Crystal; Space group; Method; Remark; Result
cubic Laves phase TmAl2; -; r2SCAN; -; K_0 90 GPa
ZnB2S4O16; P21/c; r2SCAN; -; "average net Bader charge per Zn atom 1.55 e; average net Bader charge per B atom 2.46 e; average net Bader charge per S atom 4.10 e; average net Bader charge per O atom -1.43 e"
Si0.66Y0.19Al0.15Ox glass; -; r2SCAN; a learned potential made the glass; formation energy -3.102 eV per atom
Sr2YMn2AlO7; Ima2; r²SCAN+U; -; formation energy per atom -2.96 eV per atom
InNb3O9; P21; r2SCAN; -; volume per atom 12.1 Å³ per atom
Mn(BF4)2; Pnma; r²SCAN+U and HSE06; has imaginary modes; highest polar longitudinal optical phonon frequency 1245 cm-1
Sr3Ag2Zn2; C2/m; r2SCAN; -; "CIE 1976 lightness 85; a* -1; b* value 4; metric chroma C*_ab 4"
Mg2NiSbO6; P21/m; r²SCAN+U; -; "electron DOS mass m_de 1.1 m0; effective density of states for electrons at T = 300 K 2.9e+19 per cm³; gap to the next-higher conduction band in the same spin channel 1.23 eV; E_CBM(opposite spin) − E_CBM 2.04 eV; hole effective mass m_p* 2.6 m0; hole DOS mass m_dh 1.9 m0"
Pt5Cu7; C222; r2SCAN; -; "imaginary part of the interband dielectric function at 0.5 eV 91; imaginary part of the interband dielectric function at 0.75 eV 67; imaginary part of the interband dielectric function at 1 eV 59; imaginary part of the interband dielectric function at 1.25 eV 44; imaginary part of the interband dielectric function at 1.5 eV 34; imaginary part of the interband dielectric function at 2 eV 21"
Hg3PbS4; P-43m; PBEsol; -; average electron effective mass 0.54 m0
NaSr3PdO6; R-3c; r2SCAN; -; calculated E_g 0.00 eV
HfTi2S5Se; P3m1; PBEsol+DMFT; -; "largest lasting magnetic moment of any d shell in the paramagnetic regime 0.000 μ_B; max. d-shell μ_inst 1.454 μ_B; m*/m_band 1.036"